When KAgTe in P4/nmm is calculated with r²SCAN, the conventional cell volume is 183.3 Å³, the number of atoms in the cell is 6 and the volume per atom is 30.55 Å³.
We ran PBEsol on K2SiF2Cl4 in C2/m and found that its cell volume is 405.7 Å³, its number of atoms in the cell is 18 and its volume per atom is 22.54 Å³.
When LiCd<sub>3</sub> in Pm-3m is calculated with MACE-MPA-0 (machine-learned potential), the volume of the unit cell is 82.57 Å³, the number of formula units Z is 1 and the volume per atom is 20.64 Å³.
We ran MS1 on CaO (burnt lime) and found that its volume of the unit cell (Z = 4) is 113.5 Å³.
We ran LDA on Ti<sub>2</sub>MoAl<sub>5</sub> in Pmmm and found that its unit cell volume is 119.4 Å³, its number of formula units Z is 1 and its volume per atom is 14.92 Å³.
We ran vdW-DF2 on Ti4Ni5Ag3Al4 in P-43m and found that its unit cell volume (16 atoms) is 242.6 Å³.
We ran rev-vdW-DF2 on TeSe<sub>5</sub> in C2 and found that its volume of the conventional unit cell is 317.6 Å³ and its number of formula units Z is 2.
When 3C-SiC in F-43m is calculated with PBEsol, the unit cell volume (Z = 4) is 82.69 Å³.
When ScAlN2 in P63mc is calculated with HSE06, the volume of the conventional unit cell is 90.16 Å³ and the number of atoms in the cell is 8.
When AuSbSe<sub>2</sub> in P4mm is calculated with PBE+D3(BJ), the volume of the unit cell (Z = 1) is 96.69 Å³ and the volume per atom is 24.17 Å³.
We ran r2SCAN+rVV10 on Pd2SeCl2 in Imm2 and found that its unit cell volume is 213.6 Å³ and its number of atoms in the cell is 10.
We ran PBEsol on NiCo2Al3 in P4/mmm and found that its volume of the unit cell (Z = 1) is 68.51 Å³.
When Pb<sub>3</sub>Zn<sub>2</sub>S<sub>3</sub>Te<sub>2</sub> in R3m is calculated with PBEsol, the unit-cell volume (hexagonal axes) is 727.1 Å³ and the number of formula units Z is 3.
We ran r2SCAN+rVV10 on Fr<sub>2</sub>PdBr<sub>4</sub> in P4/mmm and found that its unit-cell volume is 300.1 Å³ and its number of formula units Z is 1.
When AlWCN in P3m1 is calculated with OFR2, the unit cell volume is 47.31 Å³ and the number of formula units Z is 1.
When Li<sub>2</sub>LaPd in Cmcm is calculated with r²SCAN, the unit cell volume is 353.4 Å³, the number of atoms in the cell is 16 and the volume per atom is 22.09 Å³.